Simulation summary

Crystal & Symmetry & System & Functional & Result \\
\hline
WCrB$_{2}$(110) & I4$_{1}$md, #109 & 6.4 Å slab & HISS & work function φ 4.90 eV \\
chalcopyrite In$_{0.5}$Al$_{0.5}$As & I$\bar{4}$2d, #122 & As-on-Al antisite defect & r2SCAN+rVV10 with HSE06 band edges & no-phonon line energy for hole trapping by the defect in charge state 0 0.96 eV; relaxation energy for hole capture in charge state 0 0.13 eV; avg. phonon energy (h⁺ capture at q = 0) 26 meV; lower bound on the electron–phonon coupling strength (Huang–Rhys S) for hole capture at defect charge 0 5.1; classical hole capture barrier from the configuration coordinate diagram (initial charge 0) 1.29 eV; PL peak position for radiative hole capture by the 0 charge state 0.82 eV \\
P-3m1 Ta2C(01-11) on C2/m TaSb2(20-1) & - & - & r2SCAN+rVV10 & interfacial work of separation 2.41 J/m^2; shortest distance across the interface 2.66 Å; Φ(Ta$_{2}$C) − Φ(TaSb$_{2}$) -0.31 eV \\
Ca3Au6Zn5 & Pmmn & - & DFT (r2SCAN) & density of states at the Fermi level with spin-orbit coupling 0.39 per eV per atom \\
Ir$_{3}$PtB$_{3}$ & R$\bar{3}$, #148 & - & DFT (r2SCAN) & C$_{15}$ 47.2 GPa \\
FrGd2CuS4 & Cmcm & - & r2SCAN+rVV10 & average electron effective mass 0.74 m₀ \\
YFe$_{3}$Co$_{2}$ & P6/mmm, #191 & - & r2SCAN+SOC & orbital moment μ$_{L}$ of Co for spins parallel to the c axis 0.084 μB; m$_{orb}$(Co) for M ∥ a 0.067 μB \\
Ba3Al7Si16 & P-43n & - & time-dependent r2SCAN & TDDFT principal electron energy-loss peak position 14.4 eV \\